Q: What does r2SCAN meta-GGA give for HfTiCr4 [Pmma] (-1.5% uniaxial strain along [100])?
A: The longest Hf bond length in the first coordination shell is 3.016 angstrom and the mean transverse strain ε_trans is 0.512 %.

Task: estimate the HSE06 hybrid DFT result for Cu2MnHfS4 [I-42m].
Answer: longest Hf bond length in the first coordination shell 2.405 angstrom